Computed values

| Formula | Symmetry | Functional | Result |
|---|---|---|---|
| K₂PbCl₆ | P3̄1m, No. 162 | r²SCAN+rVV10 | volume of the unit cell (9 atoms) 283.1 Å³ |
| Cs₂NaGaH₆ | Fm3̄m, No. 225 | DFT-PBEsol | conventional cell volume (Z = 4) 605.2 Å³ |
| ScIn₃Te₆ | R3, No. 146 | DFT-r2SCAN | unit cell volume (hexagonal axes) 969.0 Å³; number of formula units Z 3 |
| Zr₄InGa | C2/m, No. 12 | HSE12s+SOC | unit cell volume 258.3 Å³; number of atoms in the cell 12 |
| Co₂Sn₁₃ | P1̄, No. 2 | DFT-r2SCAN | unit-cell volume (15 atoms) 388.1 Å³ |
| Ba2ZnHfGeO3 | P4/nmm | DFT-r2SCAN | unit cell volume (Z = 2) 289.4 Å³ |
| Pd₅Pb | P6/mmm, No. 191 | DFT-r2SCAN | cell volume 107.0 Å³; number of atoms in the cell 6 |
| Ge₂As₂Te₅ | P3̄m1, No. 164 | DFT (LDA) | unit-cell volume (Z = 1) 238.0 Å³; volume per atom 26.45 Å³ |